First-principles data

- GaCdHf4N2 (P-6m2): optB88-vdW volume of the unit cell 129.1 Å³, number of formula units Z 1